compound; symmetry; functional; heat capacity at constant pressure at 300 K by a learned potential [J/(mol K)]
tetragonal LaVO4; I41/amd; a learned potential, quasi-harmonic to first order, at constant pressure, on a structure that the potential relaxed and DFT didn't; 112.8